Y6Ag2N [P21/c, No. 14] by DFT-r2SCAN (remark: metallic, and in good metals electrons carry most of the heat) → bulk over shear modulus 2.18, longitudinal sound speed 4.29 km/s, transverse sound speed 2.29 km/s, mean sound speed 2.56 km/s, Debye temperature 260 K, minimum lattice thermal conductivity 0.58 W/(m K)